Simulation summary

With MACE-MPA-0 (machine-learned potential), we obtain for RbKH2I4 (I422) a cell volume V of 608.4 Å³, a number of formula units Z of 2 and a volume per atom of 38.03 Å³. Calculations on BeK2SiS4 (P2/c) with r²SCAN yield a conventional cell volume of 405.0 Å³ and a number of atoms in the cell of 16. With MACE-MPA-0+D3(BJ) (machine-learned potential), we obtain for MoWSSe3 (P2/m) a volume of the unit cell of 239.1 Å³ and a number of formula units Z of 2. With MS1, we obtain for Ga2MgTe4 (I-4) a conventional cell volume of 462.8 Å³ and a number of formula units Z of 2.